DFT results

Q: What does r2SCAN with spin–orbit coupling give for cubic MoCrCo2 (No. 225)?
A: The orbital magnetic moment of molybdenum with spins along the a axis is -0.011 μB, the orbital magnetic moment of chromium with spins along the a axis is -0.019 μB and the orbital magnetic moment of cobalt with spins along the a axis is 0.047 μB.

Q: What does r2SCAN with spin–orbit coupling give for tetragonal Ti5VCo4 (No. 123)?
A: The m_orb(V) for M ∥ c is -0.020 μB and the orbital magnetic moment of vanadium with spins along the a axis is -0.019 μB.

Q: What does r2SCAN with spin–orbit coupling give for MnCo2NiGa4 (R-3m)?
A: The m_orb(Co) for M ∥ c is 0.050 μB, the m_orb(Ni) for M ∥ c is 0.013 μB, the orbital magnetic moment of cobalt with spins along the a axis is 0.053 μB and the orbital magnetic moment of nickel with spins along the a axis is 0.013 μB.

Task: estimate the r2SCAN with spin–orbit coupling result for tetragonal Ti4MnCo (No. 123).
Answer: m_orb(Co) for M ∥ c 0.035 μB